Calculated properties

[r2SCAN+rVV10] C16H6F10N2 (space group P-1): average atomic basin volume of carbon from Bader analysis = 8.0 Å³, average atomic basin volume of hydrogen from Bader analysis = 6.1 Å³, average atomic basin volume of nitrogen from Bader analysis = 15.0 Å³, average atomic basin volume of fluorine from Bader analysis = 15.2 Å³
[DFT-r2SCAN] Tl6CdF8 (space group R-3): average atomic basin volume of thallium from Bader analysis = 29.9 Å³, average atomic basin volume of cadmium from Bader analysis = 14.1 Å³, average atomic basin volume of fluorine from Bader analysis = 15.4 Å³
[r2SCAN+rVV10] C18H20N4O8 (space group P-1): average atomic basin volume of carbon from Bader analysis = 9.2 Å³, average atomic basin volume of hydrogen from Bader analysis = 5.3 Å³, average atomic basin volume of oxygen from Bader analysis = 15.6 Å³, average atomic basin volume of nitrogen from Bader analysis = 11.3 Å³
[DFT-r2SCAN] Pt2Ir2La5 (space group Cmce): average atomic basin volume of lanthanum from Bader analysis = 22.1 Å³, average atomic basin volume of iridium from Bader analysis = 28.7 Å³, average atomic basin volume of platinum from Bader analysis = 33.0 Å³
[DFT-r2SCAN] ZrBaN2 (space group P4/nmm): average atomic basin volume of barium from Bader analysis = 25.8 Å³, average atomic basin volume of zirconium from Bader analysis = 11.9 Å³, average atomic basin volume of nitrogen from Bader analysis = 17.7 Å³
[DFT-r2SCAN] stannite SnMgCu2Se4: average atomic basin volume of copper from Bader analysis = 15.6 Å³, average atomic basin volume of magnesium from Bader analysis = 7.0 Å³, average atomic basin volume of tin from Bader analysis = 21.9 Å³, average atomic basin volume of selenium from Bader analysis = 33.0 Å³
[DFT-r2SCAN] Hf4GaAlC2 (space group P-6m2): average atomic basin volume of hafnium from Bader analysis = 13.9 Å³, average atomic basin volume of gallium from Bader analysis = 23.7 Å³, average atomic basin volume of aluminum from Bader analysis = 24.2 Å³, average atomic basin volume of carbon from Bader analysis = 13.8 Å³
[r2SCAN+rVV10] PaNa5Te5 (space group C2/m): average atomic basin volume of sodium from Bader analysis = 10.8 Å³, average atomic basin volume of protactinium from Bader analysis = 22.2 Å³, average atomic basin volume of tellurium from Bader analysis = 55.3 Å³
[DFT-r2SCAN] Ga3Pd2Rh (space group P4/mmm): average atomic basin volume of rhodium from Bader analysis = 16.5 Å³, average atomic basin volume of palladium from Bader analysis = 16.7 Å³, average atomic basin volume of gallium from Bader analysis = 11.8 Å³
[DFT-r2SCAN] AlPO4 (space group Ima2): average atomic basin volume of aluminum from Bader analysis = 3.5 Å³, average atomic basin volume of phosphorus from Bader analysis = 2.6 Å³, average atomic basin volume of oxygen from Bader analysis = 18.7 Å³
[DFT-r2SCAN] Ba3P4O13 (space group P-1): average atomic basin volume of barium from Bader analysis = 24.5 Å³, average atomic basin volume of phosphorus from Bader analysis = 2.9 Å³, average atomic basin volume of oxygen from Bader analysis = 16.7 Å³
[DFT-r2SCAN] InCu2Yb2 (space group P4/mbm): average atomic basin volume of ytterbium from Bader analysis = 17.0 Å³, average atomic basin volume of copper from Bader analysis = 20.8 Å³, average atomic basin volume of indium from Bader analysis = 29.3 Å³
[r2SCAN+U] Ac2AlVO6 (space group C2/m): average atomic basin volume of aluminum from Bader analysis = 3.1 Å³, average atomic basin volume of actinium from Bader analysis = 19.4 Å³, average atomic basin volume of vanadium from Bader analysis = 7.5 Å³, average atomic basin volume of oxygen from Bader analysis = 11.9 Å³
[DFT-r2SCAN] Pb3La5 (space group P6_3/mcm): average atomic basin volume of lanthanum from Bader analysis = 29.4 Å³, average atomic basin volume of lead from Bader analysis = 45.9 Å³
[DFT-r2SCAN] AgRhMg4La2 (space group Amm2): average atomic basin volume of lanthanum from Bader analysis = 27.4 Å³, average atomic basin volume of magnesium from Bader analysis = 13.3 Å³, average atomic basin volume of rhodium from Bader analysis = 44.6 Å³, average atomic basin volume of silver from Bader analysis = 41.6 Å³
[r2SCAN+rVV10] HgBaK2As2 (space group Pmc2_1): average atomic basin volume of potassium from Bader analysis = 23.2 Å³, average atomic basin volume of barium from Bader analysis = 28.2 Å³, average atomic basin volume of mercury from Bader analysis = 30.2 Å³, average atomic basin volume of arsenic from Bader analysis = 40.6 Å³
[DFT-r2SCAN] Sn3Ru4Zr (space group I4/mmm): average atomic basin volume of zirconium from Bader analysis = 12.5 Å³, average atomic basin volume of ruthenium from Bader analysis = 18.1 Å³, average atomic basin volume of tin from Bader analysis = 15.8 Å³
[r2SCAN+rVV10] CuRuSb6 (space group C2/m): average atomic basin volume of ruthenium from Bader analysis = 19.6 Å³, average atomic basin volume of copper from Bader analysis = 14.9 Å³, average atomic basin volume of antimony from Bader analysis = 27.6 Å³
[DFT-r2SCAN] Sc6C2AsS3 (space group C2/m): average atomic basin volume of scandium from Bader analysis = 10.2 Å³, average atomic basin volume of carbon from Bader analysis = 19.1 Å³, average atomic basin volume of arsenic from Bader analysis = 26.2 Å³, average atomic basin volume of sulfur from Bader analysis = 24.6 Å³
[DFT-r2SCAN] BiRhMg2 (space group P4/mmm): average atomic basin volume of magnesium from Bader analysis = 6.6 Å³, average atomic basin volume of rhodium from Bader analysis = 32.2 Å³, average atomic basin volume of bismuth from Bader analysis = 36.4 Å³
[r2SCAN+rVV10] C8H12F6N4O6S2Zn (space group P-1): average atomic basin volume of fluorine from Bader analysis = 15.0 Å³
[r2SCAN+rVV10] Ag3IBr6 (space group P21): average atomic basin volume of silver from Bader analysis = 20.5 Å³, average atomic basin volume of iodine from Bader analysis = 33.5 Å³, average atomic basin volume of bromine from Bader analysis = 33.6 Å³
[r2SCAN+rVV10] PaYSe4 (space group C2/m): average atomic basin volume of yttrium from Bader analysis = 15.3 Å³, average atomic basin volume of protactinium from Bader analysis = 20.0 Å³, average atomic basin volume of selenium from Bader analysis = 36.4 Å³
[DFT-r2SCAN] IrY2Ge2 (space group C2/m): average atomic basin volume of yttrium from Bader analysis = 15.8 Å³, average atomic basin volume of iridium from Bader analysis = 25.7 Å³, average atomic basin volume of germanium from Bader analysis = 23.1 Å³